Computed values

La4N2S3 (space group Pnnm) by HSE06+SOC → undoped Seebeck coefficient with scattering by density of states (900 K) -604 μV/K
Bi2In4S9 (space group P2_1/m) by r2SCAN+SOC → undoped Seebeck coefficient with scattering by density of states (900 K) -863 μV/K
Sr2PdO3 (space group Immm) by r2SCAN+SOC (remark: The undoped crystal's own electrons and holes change the coefficient by 10 μV/K or more up to 10¹⁹ per cm³ at 600 K and up to 10²⁰ at 900 K, and the second set's often at heavier doping and lower temperature too. Those values, of which some even have their sign reversed, hang on the gap, and on giving electrons and holes the same relaxation time. r2SCAN usually makes a gap too narrow. HSE06 gives these bands a gap of 2.03 eV) → undoped Seebeck coefficient with scattering by density of states (300 K) -925 μV/K, undoped Seebeck coefficient with scattering by density of states (600 K) -503 μV/K, undoped Seebeck coefficient with scattering by density of states (900 K) -363 μV/K
MgAgSb (space group F-43m) by r2SCAN+SOC (remark: The undoped crystal's own electrons and holes change the coefficient by 10 μV/K or more up to 10²¹ per cm³ at 300 K, up to 10²¹ at 600 K and up to 10²¹ at 900 K, and the second set's often at heavier doping and lower temperature too. Those values hang on the overlap, and on giving electrons and holes the same relaxation time. r2SCAN can close a real gap. HSE06 gives these bands no gap) → undoped Seebeck coefficient with scattering by density of states (300 K) -7 μV/K, undoped Seebeck coefficient with scattering by density of states (600 K) -7 μV/K, undoped Seebeck coefficient with scattering by density of states (900 K) -6 μV/K
ReGaSi (space group P4/nmm) by HSE06+SOC → undoped Seebeck coefficient with scattering by density of states (300 K) 781 μV/K, undoped Seebeck coefficient with scattering by density of states (600 K) 394 μV/K, undoped Seebeck coefficient with scattering by density of states (900 K) 274 μV/K
HfTi2Pd4As4 (space group Pm) by HSE06+SOC → undoped Seebeck coefficient with scattering by density of states (300 K) 21 μV/K, undoped Seebeck coefficient with scattering by density of states (600 K) 21 μV/K, undoped Seebeck coefficient with scattering by density of states (900 K) 22 μV/K
GdFeO3-type BiRhO3 by HSE06+SOC → undoped Seebeck coefficient with scattering by density of states (900 K) -534 μV/K
ScInS2 (space group R3m) by HSE06+SOC → undoped Seebeck coefficient with scattering by density of states (600 K) 659 μV/K, undoped Seebeck coefficient with scattering by density of states (900 K) 474 μV/K
PrTeCl (space group P4/nmm) by r2SCAN+SOC (remark: The undoped crystal's own electrons and holes change the coefficient by 10 μV/K or more up to 10¹⁸ per cm³ at 600 K and up to 10¹⁹ at 900 K, and the second set's often at heavier doping and lower temperature too. Those values hang on the gap, and on giving electrons and holes the same relaxation time. r2SCAN usually makes a gap too narrow. In the DFT code and without spin-orbit coupling, HSE06 gives these bands a gap of 1.01 eV) → undoped Seebeck coefficient with scattering by density of states (300 K) -87 μV/K, undoped Seebeck coefficient with scattering by density of states (600 K) -164 μV/K, undoped Seebeck coefficient with scattering by density of states (900 K) -180 μV/K
Zn5TeSe4 (space group R3m) by r2SCAN+SOC (remark: The undoped crystal's own electrons and holes change the coefficient by 10 μV/K or more up to 10¹⁸ per cm³ at 900 K, and the second set's often at heavier doping and lower temperature too. Those values hang on the gap, and on giving electrons and holes the same relaxation time. r2SCAN usually makes a gap too narrow. HSE06 gives these bands a gap of 1.17 eV) → undoped Seebeck coefficient with scattering by density of states (600 K) -584 μV/K, undoped Seebeck coefficient with scattering by density of states (900 K) -404 μV/K
IrAsS (space group Pca21) by r2SCAN+SOC → undoped Seebeck coefficient with scattering by density of states (900 K) -857 μV/K
Sc3IrC4 (space group Immm) by r2SCAN+SOC (remark: The undoped crystal's own electrons and holes change the coefficient by 10 μV/K or more up to 10²¹ per cm³ at 300 K, up to 10²¹ at 600 K and up to 10²¹ at 900 K, and the second set's often at heavier doping and lower temperature too. Those values hang on the overlap, and on giving electrons and holes the same relaxation time. r2SCAN can close a real gap) → undoped Seebeck coefficient with scattering by density of states (300 K) 18 μV/K, undoped Seebeck coefficient with scattering by density of states (600 K) 28 μV/K, undoped Seebeck coefficient with scattering by density of states (900 K) 32 μV/K
CuBe2GaTe4 (space group I-42m) by r2SCAN+SOC (remark: The undoped crystal's own electrons and holes change the coefficient by 10 μV/K or more up to 10¹⁸ per cm³ at 900 K, and the second set's often at heavier doping and lower temperature too. Those values hang on the gap, and on giving electrons and holes the same relaxation time. r2SCAN usually makes a gap too narrow. HSE06 gives these bands a gap of 1.37 eV) → undoped Seebeck coefficient with scattering by density of states (600 K) -188 μV/K, undoped Seebeck coefficient with scattering by density of states (900 K) -202 μV/K
MgHgS2 (space group P-4m2) by r2SCAN+SOC → undoped Seebeck coefficient with scattering by density of states (900 K) -825 μV/K
AgBiSCl2 (space group Cmcm) by r2SCAN+SOC (remark: The undoped crystal's own electrons and holes change the coefficient by 10 μV/K or more up to 10¹⁹ per cm³ at 900 K, and the second set's often at heavier doping and lower temperature too. Those values hang on the gap, and on giving electrons and holes the same relaxation time. r2SCAN usually makes a gap too narrow. HSE06 gives these bands a gap of 1.55 eV) → undoped Seebeck coefficient with scattering by density of states (600 K) -540 μV/K, undoped Seebeck coefficient with scattering by density of states (900 K) -400 μV/K
Zr2TiSe6 (space group C2/m) by r2SCAN+SOC (remark: The undoped crystal's own electrons and holes change the coefficient by 10 μV/K or more up to 10¹⁹ per cm³ at 300 K, up to 10²⁰ at 600 K and up to 10²⁰ at 900 K, and the second set's often at heavier doping and lower temperature too. Those values hang on the gap, and on giving electrons and holes the same relaxation time. r2SCAN usually makes a gap too narrow. HSE06 gives these bands a gap of 0.47 eV) → undoped Seebeck coefficient with scattering by density of states (300 K) 196 μV/K, undoped Seebeck coefficient with scattering by density of states (600 K) 128 μV/K, undoped Seebeck coefficient with scattering by density of states (900 K) 110 μV/K
AgIn5Se8 (space group P-42m) by HSE06+SOC → undoped Seebeck coefficient with scattering by density of states (900 K) -598 μV/K
Cd2TeS (space group I-42d) by HSE06+SOC → undoped Seebeck coefficient with scattering by density of states (900 K) -851 μV/K
Ca6Ge2O (space group Fm-3m) by r2SCAN+SOC (remark: The undoped crystal's own electrons and holes change the coefficient by 10 μV/K or more up to 10¹⁹ per cm³ at 600 K and up to 10²⁰ at 900 K, and the second set's often at heavier doping and lower temperature too. Those values, of which some even have their sign reversed, hang on the gap, and on giving electrons and holes the same relaxation time. r2SCAN usually makes a gap too narrow. HSE06 gives these bands a gap of 0.79 eV) → undoped Seebeck coefficient with scattering by density of states (300 K) -872 μV/K, undoped Seebeck coefficient with scattering by density of states (600 K) -413 μV/K, undoped Seebeck coefficient with scattering by density of states (900 K) -266 μV/K
half-Heusler LiAlGe by r2SCAN+SOC (remark: The undoped crystal's own electrons and holes change the coefficient by 10 μV/K or more up to 10¹⁸ per cm³ at 300 K, up to 10¹⁹ at 600 K and up to 10²⁰ at 900 K, and the second set's often at heavier doping and lower temperature too. Those values hang on the gap, and on giving electrons and holes the same relaxation time. r2SCAN usually makes a gap too narrow. HSE06 gives these bands a gap of 0.35 eV) → undoped Seebeck coefficient with scattering by density of states (300 K) 42 μV/K, undoped Seebeck coefficient with scattering by density of states (600 K) -28 μV/K, undoped Seebeck coefficient with scattering by density of states (900 K) -37 μV/K
Sr3Ga2As4 (space group C2/c) by r2SCAN+SOC → undoped Seebeck coefficient with scattering by density of states (600 K) 543 μV/K, undoped Seebeck coefficient with scattering by density of states (900 K) 441 μV/K
Hf2TeS6 (space group C2/m) by r2SCAN+SOC (remark: The undoped crystal's own electrons and holes change the coefficient by 10 μV/K or more up to 10¹⁸ per cm³ at 900 K, and the second set's often at heavier doping and lower temperature too. Those values hang on the gap, and on giving electrons and holes the same relaxation time. r2SCAN usually makes a gap too narrow. HSE06 gives these bands a gap of 1.75 eV) → undoped Seebeck coefficient with scattering by density of states (900 K) -621 μV/K